Simulation summary

When Ba6Mg11F34 (space group P-1, #2) is calculated with r²SCAN, the RMS atomic displacement (F, a axis, 298 K) is 0.107 angstrom, the root-mean-square displacement of fluorine atoms along b at 298 K is 0.107 angstrom and the rms vibrational amplitude of fluorine in the c direction at 298 K is 0.109 angstrom.
When YSc2N3 (space group Immm, #71) is calculated with r²SCAN, the RMS atomic displacement (Y, a axis, 298 K) is 0.053 angstrom, the root-mean-square displacement of yttrium atoms along b at 298 K is 0.053 angstrom, the rms vibrational amplitude of yttrium in the c direction at 298 K is 0.057 angstrom, the RMS atomic displacement (Sc, a axis, 298 K) is 0.063 angstrom, the root-mean-square displacement of scandium atoms along b at 298 K is 0.065 angstrom and the rms vibrational amplitude of scandium in the c direction at 298 K is 0.060 angstrom.
We ran r²SCAN on Sr2ErRuO6 (space group P21/c) and found that its RMS atomic displacement (Ru, a axis, 298 K) is 0.052 angstrom, its root-mean-square displacement of ruthenium atoms along b at 298 K is 0.052 angstrom, its rms vibrational amplitude of ruthenium in the c direction at 298 K is 0.053 angstrom, its RMS atomic displacement (O, a axis, 298 K) is 0.087 angstrom, its root-mean-square displacement of oxygen atoms along b at 298 K is 0.090 angstrom and its rms vibrational amplitude of oxygen in the c direction at 298 K is 0.088 angstrom.
When Sc3Se2S2 (space group C2/m) is calculated with r²SCAN, the RMS atomic displacement (S, a axis, 298 K) is 0.078 angstrom, the root-mean-square displacement of sulfur atoms along b at 298 K is 0.076 angstrom and the rms vibrational amplitude of sulfur in the c direction at 298 K is 0.085 angstrom.
We ran r²SCAN+rVV10 on CaYAgSe3 (space group P21/m, #11) and found that its RMS atomic displacement (Y, a axis, 298 K) is 0.093 angstrom, its root-mean-square displacement of yttrium atoms along b at 298 K is 0.082 angstrom, its rms vibrational amplitude of yttrium in the c direction at 298 K is 0.099 angstrom, its RMS atomic displacement (Se, a axis, 298 K) is 0.102 angstrom, its root-mean-square displacement of selenium atoms along b at 298 K is 0.095 angstrom and its rms vibrational amplitude of selenium in the c direction at 298 K is 0.100 angstrom.
We ran r²SCAN on AgCuCdSiSe4 (space group I-4, #82) and found that its rms vibrational amplitude of silicon in the c direction at 298 K is 0.101 angstrom, its Si RMS displacement ⊥ c at 298 K is 0.099 angstrom, its rms vibrational amplitude of selenium in the c direction at 298 K is 0.117 angstrom and its Se RMS displacement ⊥ c at 298 K is 0.118 angstrom.
We ran r²SCAN on Sr7Sn(BO3)6 (space group R-3) and found that its rms vibrational amplitude of strontium in the c direction at 298 K is 0.089 angstrom, its Sr RMS displacement ⊥ c at 298 K is 0.097 angstrom, its rms vibrational amplitude of tin in the c direction at 298 K is 0.065 angstrom, its Sn RMS displacement ⊥ c at 298 K is 0.068 angstrom, its rms vibrational amplitude of boron in the c direction at 298 K is 0.080 angstrom and its B RMS displacement ⊥ c at 298 K is 0.084 angstrom.
When Cd2SiO4 (space group Fddd, #70) is calculated with r²SCAN, the RMS atomic displacement (Cd, a axis, 298 K) is 0.088 angstrom, the root-mean-square displacement of cadmium atoms along b at 298 K is 0.096 angstrom, the rms vibrational amplitude of cadmium in the c direction at 298 K is 0.075 angstrom, the RMS atomic displacement (Si, a axis, 298 K) is 0.069 angstrom, the root-mean-square displacement of silicon atoms along b at 298 K is 0.073 angstrom and the rms vibrational amplitude of silicon in the c direction at 298 K is 0.071 angstrom.
We ran r²SCAN on ScGe3 (space group Cmcm, #63) and found that its RMS atomic displacement (Sc, a axis, 298 K) is 0.075 angstrom, its root-mean-square displacement of scandium atoms along b at 298 K is 0.077 angstrom, its rms vibrational amplitude of scandium in the c direction at 298 K is 0.077 angstrom, its RMS atomic displacement (Ge, a axis, 298 K) is 0.086 angstrom, its root-mean-square displacement of germanium atoms along b at 298 K is 0.086 angstrom and its rms vibrational amplitude of germanium in the c direction at 298 K is 0.083 angstrom.
We ran r²SCAN on Ba3Cu3Sc4O12 (space group I4/mcm, #140) and found that its rms vibrational amplitude of barium in the c direction at 298 K is 0.096 angstrom, its Ba RMS displacement ⊥ c at 298 K is 0.093 angstrom, its rms vibrational amplitude of copper in the c direction at 298 K is 0.072 angstrom, its Cu RMS displacement ⊥ c at 298 K is 0.074 angstrom, its rms vibrational amplitude of scandium in the c direction at 298 K is 0.065 angstrom and its Sc RMS displacement ⊥ c at 298 K is 0.064 angstrom.
When Sm3MnGaS7 (space group P63, #173) is calculated with r²SCAN, the rms vibrational amplitude of samarium in the c direction at 298 K is 0.094 angstrom, the Sm RMS displacement ⊥ c at 298 K is 0.089 angstrom, the rms vibrational amplitude of manganese in the c direction at 298 K is 0.096 angstrom, the Mn RMS displacement ⊥ c at 298 K is 0.101 angstrom, the rms vibrational amplitude of gallium in the c direction at 298 K is 0.078 angstrom and the Ga RMS displacement ⊥ c at 298 K is 0.094 angstrom.
We ran r²SCAN on Li2Sr6Cr2ON8 (space group P-1, #2) and found that its RMS atomic displacement (N, a axis, 298 K) is 0.093 angstrom, its root-mean-square displacement of nitrogen atoms along b at 298 K is 0.087 angstrom and its rms vibrational amplitude of nitrogen in the c direction at 298 K is 0.092 angstrom.